Simulation summary

## CsPbBeCl5 (space group C2/c)
r²SCAN+rVV10 results
E_above_hull: 90 meV per atom
cohesion energy: 3.53 eV atom⁻¹
density ρ: 3.57 g/cm3
formation energy E_f calculated with spin–orbit coupling (SOC): -1.700 eV atom⁻¹